{"compound": "vacancy-ordered double perovskite Cs2WCl6", "space_group": "Fm-3m", "method": "r²SCAN+U+rVV10", "mean Bader charge (Cs) [e]": 0.88, "mean Bader charge (W) [e]": 2.13, "mean Bader charge (Cl) [e]": -0.65}
{"compound": "Li1 Pb2 Te4 Y1", "space_group": "P2/m", "method": "r²SCAN+rVV10", "mean Bader charge (Li) [e]": 0.90, "mean Bader charge (Pb) [e]": 0.81, "mean Bader charge (Y) [e]": 1.85, "mean Bader charge (Te) [e]": -1.09}
{"compound": "ordered Mg2In0.5Ga0.5", "space_group": "C2/m", "method": "r2SCAN", "mean Bader charge (Mg) [e]": 1.28, "mean Bader charge (In) [e]": -2.48, "mean Bader charge (Ga) [e]": -2.63}
{"compound": "ZrPd4In3", "space_group": "P4/mmm", "method": "r2SCAN", "mean Bader charge (Zr) [e]": 1.73, "mean Bader charge (Pd) [e]": -0.80, "mean Bader charge (In) [e]": 0.49}
{"compound": "C17H15BrO", "space_group": "P2_1", "method": "r²SCAN+rVV10", "mean Bader charge (C) [e]": 0.00, "mean Bader charge (H) [e]": 0.08, "mean Bader charge (O) [e]": -1.21, "mean Bader charge (Br) [e]": -0.10}
{"compound": "Ga1 Ge3 Ni4", "space_group": "Pmc2_1", "method": "r2SCAN", "mean Bader charge (Ni) [e]": -0.21, "mean Bader charge (Ga) [e]": 0.42, "mean Bader charge (Ge) [e]": 0.14}
{"compound": "beryllium oxide (BeO)", "space_group": "F-43m", "method": "r2SCAN", "mean Bader charge (Be) [e]": 1.75, "mean Bader charge (O) [e]": -1.75}
{"compound": "C14H26CuO20S2", "space_group": "P-1", "method": "r²SCAN+rVV10", "mean Bader charge (Cu) [e]": 1.32, "mean Bader charge (H) [e]": 0.52, "mean Bader charge (C) [e]": 0.30, "mean Bader charge (O) [e]": -1.28, "mean Bader charge (S) [e]": 3.35}